{"formula": "RbLa(NH2)4", "sg": "C2/c", "xc": "r2SCAN shifted to the HSE06 gap", "refractive index at long wavelengths": 1.65, "electronic permittivity": 2.72, "refractive index at 589 nm": 1.68, "birefringence at long wavelengths": 0.036, "birefringence at 589 nm": 0.046, "Abbe number": 31}
{"formula": "trigonal Br2PRh", "sg": "P3m1", "xc": "r2SCAN+rVV10 shifted to the HSE06 gap", "refractive index at long wavelengths": 2.78, "electronic permittivity": 7.70, "refractive index at 589 nm": 3.08, "birefringence at long wavelengths": 0.039, "birefringence at 589 nm": 0.139, "onset of direct absorption at 1 per μm [eV]": 2.71}
{"formula": "orthorhombic BrCl3CuRb2", "sg": "Aea2", "xc": "r2SCAN+rVV10 shifted to the HSE06 gap", "refractive index at long wavelengths": 1.83, "electronic permittivity": 3.35, "refractive index at 589 nm": 1.97, "birefringence at long wavelengths": 0.049, "birefringence at 589 nm": 0.153, "onset of direct absorption at 1 per μm [eV]": 2.80}
{"formula": "orthorhombic AcN4Sr2Ta", "sg": "Pmn2_1", "xc": "r2SCAN shifted to the HSE06 gap", "refractive index at long wavelengths": 2.29, "electronic permittivity": 5.26, "refractive index at 589 nm": 2.41, "birefringence at long wavelengths": 0.036, "birefringence at 589 nm": 0.055, "onset of direct absorption at 1 per μm [eV]": 3.19}
{"formula": "orthorhombic Lu2O4Sr", "sg": "Pnma", "xc": "r2SCAN shifted to the HSE06 gap", "refractive index at long wavelengths": 1.93, "electronic permittivity": 3.74, "refractive index at 589 nm": 1.96, "birefringence at long wavelengths": 0.035, "birefringence at 589 nm": 0.038, "Abbe number": 48}
{"formula": "triclinic C16H22La2O14P4", "sg": "P-1", "xc": "r2SCAN+rVV10 shifted to the HSE06 gap", "refractive index at long wavelengths": 1.73, "electronic permittivity": 2.98, "refractive index at 589 nm": 1.76, "birefringence at long wavelengths": 0.203, "birefringence at 589 nm": 0.228, "Abbe number": 33}
{"formula": "rhombohedral AgI3V", "sg": "R-3", "xc": "r2SCAN+U+rVV10 shifted to the HSE06 gap", "refractive index at long wavelengths": 2.20, "electronic permittivity": 4.84, "refractive index at 589 nm": 2.29, "birefringence at long wavelengths": 0.132, "birefringence at 589 nm": 0.157, "Abbe number": 18}
{"formula": "orthorhombic La2N3OTa", "sg": "Immm", "xc": "r2SCAN shifted to the HSE06 gap", "refractive index at long wavelengths": 2.84, "electronic permittivity": 8.05, "refractive index at 589 nm": 3.25, "birefringence at long wavelengths": 0.337, "birefringence at 589 nm": 0.703, "onset of direct absorption at 1 per μm [eV]": 1.91}
{"formula": "monoclinic AgCl5CsLa", "sg": "C2/c", "xc": "r2SCAN+rVV10 shifted to the HSE06 gap", "refractive index at long wavelengths": 1.71, "electronic permittivity": 2.92, "refractive index at 589 nm": 1.74, "birefringence at long wavelengths": 0.039, "birefringence at 589 nm": 0.044, "Abbe number": 35}
{"formula": "monoclinic F3FeFr", "sg": "C2/m", "xc": "r2SCAN+U shifted to the HSE06 gap", "refractive index at long wavelengths": 1.61, "electronic permittivity": 2.59, "refractive index at 589 nm": 1.62, "birefringence at long wavelengths": 0.017, "birefringence at 589 nm": 0.020, "Abbe number": 60}
{"formula": "trigonal Br18CsErTa6", "sg": "P-31c", "xc": "r2SCAN+rVV10 shifted to the HSE06 gap", "refractive index at long wavelengths": 2.48, "electronic permittivity": 6.13, "refractive index at 589 nm": 2.54, "birefringence at long wavelengths": 0.031, "birefringence at 589 nm": 0.878, "onset of direct absorption at 1 per μm [eV]": 1.80}
{"formula": "orthorhombic Br4Na2V", "sg": "Cmmm", "xc": "r2SCAN+U+rVV10 shifted to the HSE06 gap", "refractive index at long wavelengths": 1.75, "electronic permittivity": 3.05, "refractive index at 589 nm": 1.78, "birefringence at long wavelengths": 0.031, "birefringence at 589 nm": 0.035, "Abbe number": 36}